HSE predicts that La4Te3S [Cmmm] has a calculated Eg (with SOC) of 0.00 eV.

rev-vdW-DF2 predicts that VMo4Sn [Cmmm] has a mean density of states in a window of roughly ±0.2 eV centred on EF of 1.017 states/eV per atom.

r²SCAN gives Zr2MoIn [P4/mmm] an electrical resistivity of a square nanowire 8 nm wide at 300 K (r2SCAN, with any SOC correction) of 45.1 μΩ-cm, a Drude momentum relaxation time of electrons at 300 K in r2SCAN, with any spin-orbit coupling correction included of 9.2 fs, a phonon contribution to the electrical resistivity at 77 K (Ziman formula) of 6.11 μΩ-cm, a plasma frequency (r2SCAN, with any SOC correction) of 3.89 eV, a temperature coefficient of the phonon-limited resistivity at 300 K (r2SCAN, with any spin-orbit correction) of 0.355 % per K and a maximum-to-minimum directional resistivity ratio from r2SCAN with any spin-orbit coupling correction of 1.74.

r²SCAN predicts that Be4H7Cl [Pmn21] has a Vzz(Cl) of -10.4 ×10²¹ V/m², a Cl quadrupolar asymmetry parameter ηQ of 0.48, a magnitude of the Cl quadrupole coupling constant of 20.6 MHz and a max. NQR freq. (Cl) of 10.7 MHz.

r²SCAN predicts that a random alloy of Cu2HgGe0.733Sn0.267S4 [I-42m] has a formation energy per atom of -0.4 eV atom⁻¹.

r²SCAN predicts that La2MoCrC3 [Cm] has a logarithmic volume derivative of the magnetic moment of 3.78 and a bulk modulus of elasticity of 114 GPa.

r²SCAN gives La3Cu2Zn2P4 [P-3m1] an ωp of 3.01 eV, a Fermi velocity vF (rms) of 3.17 ×10⁵ m/s, a product of resistivity and mean free path of 19.1 ×10⁻¹⁶ Ω m², a lowest Drude plasma frequency of 1.93 eV, an ωp,max of 3.42 eV and a ρλ product along the best axis of 15.5 ×10⁻¹⁶ Ω m².

r²SCAN predicts that Na3LiWO5(110) surface [P-1] has a surface energy per unit area of 0.5 J m-2.

EAM (force field) predicts that Fe2Ni5Pd5 [Pmmm] (1/1 SL) has a B0 of 156 GPa.

r²SCAN predicts that LaYCoIn [Cmc21] has a crystal density of 6.602 g cm⁻³, an average distance from each atom to its closest neighbor of 2.646 Å, a lattice parameter a of 3.783 Å, a unit-cell parameter b of 15.13 Å, a lattice parameter c of 7.058 Å and a La–neighbour distance averaged over the 2 closest atoms of 2.534 Å.

r²SCAN gives CsBa2Ta3O10 [P4/mmm] a conduction-band effective mass parallel to the ab plane of 0.30 m_0.

HSE gives Cs2Tl4O7 [P-31m] a calculated bandgap energy of 1.1 eV.

r2SCAN with independent particles and HSE06's gap, at 589 nm gives LuBi3O6 [Ia-3] a birefringence Δn at 589 nm for a photon energy below the direct gap of 0.000 and a refractive index n at 589 nm (below the direct band gap) of 2.48.

r2SCAN+U gives Fr2NaPuI6 [Fm-3m] a Bader volume averaged over Fr sites of 50.8 Å³, a Bader volume averaged over Na sites of 9.8 Å³, a Bader volume averaged over Pu sites of 22.5 Å³ and a Bader volume averaged over I sites of 56.6 Å³.

r2SCAN+U gives CuCo2(AsO4)2 [P-1] a Vzz(Cu) of -11.0 ×10²¹ V/m², a Cu quadrupolar asymmetry parameter ηQ of 0.09, a magnitude of the Cu quadrupole coupling constant of 58.4 MHz, a max. NQR freq. (Cu) of 29.2 MHz, a Vzz(Co) of -6.60 ×10²¹ V/m² and a Co quadrupolar asymmetry parameter ηQ of 0.35.

HSE predicts that Ge(i) migration in rhombohedral lithium metatantalate [R3c] (+4 charge state) has an E_mig for 3D diffusion of 2.94 eV.

r2SCAN+rVV10 gives a-Ti0.51Bi0.49O1.75 (remark: a learned potential made the glass) a harmonic cV at 500 K of 0.401 J g⁻¹ K⁻¹ and a harmonic cV at 600 K of 0.413 J g⁻¹ K⁻¹.

r²SCAN gives Ti2SiAs [Cmcm] a crystal density of 5.19 g cm⁻³, a decomposition energy (negative if stable) of 51 meV/atom, an atomization energy per atom of 5.10 eV atom⁻¹ and a density of states at the Fermi level of 0.49 per eV per atom.

r²SCAN gives Ba2SrZn9 [R-3m] a Ba 5d PDOS at EF (states/eV/Ba atom) of 0.88, a Sr 4d PDOS at EF (states/eV/Sr atom) of 0.89 and a Zn 3d PDOS at EF (states/eV/Zn atom) of 0.008.

HSE gives a substitutional S impurity at the O site in m-zirconium oxide (on the 4e position, fractional coordinates 0.43, 0.17, 0.66) (remark: further charges may be stable) a transition level (+4/+2) above Ev of 1.61 eV, a transition level (+4/+2) below Ec of 3.64 eV, a transition level (+2/0) above Ev of 2.18 eV, a transition level (+2/0) below Ec of 3.08 eV, a transition level (0/-2) above Ev of 5.25 eV and a transition level (0/-2) below Ec of 0.01 eV.

r²SCAN predicts that Pd12PtSn3 [P4/mmm] has a CIELAB lightness L* of 83, an a* of -1, a CIELAB b* of 2 and a chroma (C*ab) of 2.

r2SCAN and r2SCAN+rVV10 predicts that selenium monosulfide [C2] (remark: signs depend on the cell's orientation) has a clamped-ion electro-optic coefficient r63 of -3.13 pm/V, a clamped-ion electro-optic coefficient r22 of -1.72 pm/V, a clamped-ion electro-optic coefficient r52 of -1.88 pm/V, a clamped-ion electro-optic coefficient r41 of -2.23 pm/V, a clamped-ion electro-optic coefficient r12 of 0.68 pm/V and a clamped-ion electro-optic coefficient r43 of -0.37 pm/V.

PET-OMat-S (machine-learned potential) gives Mg2Mn4Se4TeS [Cm] a wavenumber of the lowest-lying optical phonon at the Brillouin zone centre (negative if imaginary) of 45.53 cm⁻¹.

r2SCAN+rVV10 gives C7H9ClN4O4S [P-1] a ΔE(VB1–VB2) of 0.00 eV.